1. Sr2Cu3O4Cl2 (I4/mmm): r2SCAN meta-GGA m(O) 0.09 Bohr magnetons
2. KCaCrBr6 (P-31c): r2SCAN+U+rVV10 Curie point 3.5 K, mean-field estimate of the ordering temperature 4.4 K, Weiss temperature 4.4 K, total magnon bandwidth W_mag 1.0 meV, D_sw 6.9 meV Å², exchange stiffness constant 0.03 pJ/m
3. Sr2Rh3IrGe4 (P-4m2): r2SCAN meta-GGA mean Bader charge on strontium atoms 1.41 e, mean Bader charge on rhodium atoms -0.58 e, mean Bader charge on iridium atoms -0.91 e, mean Bader charge on germanium atoms -0.04 e
4. WGe2 (Pnma): r2SCAN meta-GGA W-projected mean phonon frequency 160 cm-1, Ge-projected mean phonon frequency 203 cm-1
5. Na2ZrMo3O12 (C2/c): r2SCAN meta-GGA absolute value of the nuclear quadrupole coupling constant of zirconium 15.1 MHz, highest pure quadrupole resonance frequency of zirconium 4.49 MHz
6. BiCoPdO6 (P-31c): r2SCAN+U ε_2^inter(3 eV) 6.3, ε_2^inter(5 eV) 9.2
7. CuCrSnS4 (Imma): r2SCAN meta-GGA Cu–S nearest-neighbor distance 2.30 angstrom, Cr–S nearest-neighbor distance 2.43 angstrom, Sn–S nearest-neighbor distance 2.54 angstrom
8. YSb15Br48 (Cm): HSE06+D3 magnetization M 0.00 Bohr magnetons per atom